Q: What does DFT (PBEsol) give for hexagonal Ni3N?
A: The formation enthalpy is -0.05 eV/atom.

Task: estimate the DFT (r2SCAN) result for Nb2VAl (space group P4_2/mmc) (non-spin-polarized).
Answer: formation enthalpy -0.15 eV/atom

Q: What does r2SCAN+D4 give for YSeCl (space group Pnma)?
A: The formation enthalpy is -2.41 eV/atom.

Task: estimate the DFT (r2SCAN) result for PbPt2O6 (space group Pnnm) (non-spin-polarized).
Answer: formation enthalpy -0.68 eV/atom

Q: What does DFT (r2SCAN) give for Mg2ZnAsN (space group P4/mmm)?
A: The formation enthalpy is -0.58 eV/atom.

Q: What does rVV10 give for Sn2Cu (space group P-3m1)?
A: The formation enthalpy is 0.10 eV/atom.

Task: estimate the r2SCAN+rVV10 result for AgAuF4 (space group I4/mcm).
Answer: formation enthalpy -1.29 eV/atom

Task: estimate the DFT (r2SCAN) result for LiPd2AlO6 (space group C2/m).
Answer: formation enthalpy -1.44 eV/atom

Q: What does DFT (PBEsol) give for V2P (space group Pmmn)?
A: The formation enthalpy is -0.84 eV/atom.

Task: estimate the DFT (r2SCAN) result for InGaAl2N4 (space group I-4) (remark: doubtful: it includes the strain energy of another functional's geometry).
Answer: formation enthalpy -0.94 eV/atom

Q: What does r2SCAN+rVV10 give for CsLiAg2Po2 (space group C2/m)?
A: The formation enthalpy is -0.58 eV/atom.

Task: estimate the DFT (PBE) result for ZrReMn (space group Imma).
Answer: formation enthalpy -0.29 eV/atom

Task: estimate the DFT (r2SCAN) result for Ba2IrNbO6 (space group P4/mmm).
Answer: formation enthalpy -2.53 eV/atom

Q: What does r2SCAN+D4 give for SbAsS3 (space group Pna21)?
A: The formation enthalpy is -0.21 eV/atom.

Q: What does DFT (r2SCAN) give for CaCu2 (space group Imma)?
A: The formation enthalpy is -0.09 eV/atom.

Task: estimate the DFT (PBE) result for CuS (space group Fm-3m).
Answer: formation enthalpy -0.08 eV/atom
In experiments on CuS (covellite, P63/mmc), the formation enthalpy is -53.1 kJ/mol (298.15 K).

Q: What does DFT (r2SCAN) give for Tl2PdSnSe4 (space group I4/mcm)?
A: The formation enthalpy is -0.47 eV/atom.

Task: estimate the r2SCAN+U result for CsMn2F6 (space group Pnma).
Answer: formation enthalpy -2.97 eV/atom

Q: What does DFT (r2SCAN) give for YZnPb (space group P6_3mc)?
A: The formation enthalpy is -0.41 eV/atom.

Task: estimate the DFT (r2SCAN) result for LiMoIr6 (space group P4/mmm).
Answer: formation enthalpy -0.24 eV/atom

Q: What does DFT (r2SCAN) give for alpha-LiGaO2 (space group R-3m)?
A: The formation enthalpy is -2.17 eV/atom.

Q: What does DFT (r2SCAN) give for ScRhBi (space group Pnma)?
A: The formation enthalpy is -0.65 eV/atom.

Q: What does DFT (r2SCAN) give for RbTlSn2Se6 (space group P1)?
A: The formation enthalpy is -0.59 eV/atom.

Q: What does DFT (r2SCAN) give for 2H-LiTaS2?
A: The formation enthalpy is -1.45 eV/atom.